Calculated properties

At the r2SCAN+rVV10 and r2SCAN level, BiBr3 (C2/m) shows an electron Fröhlich coupling constant of 2.76, a polaron binding energy E_pol (electron) of 56 meV, an electron polaron mass of 1.3 mₑ, a Fröhlich coupling constant α for holes of 5.55 and an effective longitudinal optical phonon frequency of 20 meV.
According to r2SCAN meta-GGA, Co7Pt (Fm-3m) has an interband contribution to ε2 at 0.5 eV of 109, an interband contribution to ε2 at 0.75 eV of 77, an interband contribution to ε2 at 1 eV of 40, an interband contribution to ε2 at 1.25 eV of 31, an interband contribution to ε2 at 1.5 eV of 23 and an interband contribution to ε2 at 2 eV of 20.
According to r2SCAN+rVV10, BaRhBi2 (Cmcm, #63) has a shear modulus μ of 23.1 GPa, a Young's modulus of 61.5 GPa, a Poisson's ratio of 0.33, a ρ of 9.25 g/cc, an inverse volume compressibility of 59.5 GPa and an elastic anisotropy index Aᵁ of 0.05.
According to r2SCAN+U, SrMn(PO4)2 (P-1, #2) has a net spin moment of 0.25 Bohr magnetons per atom.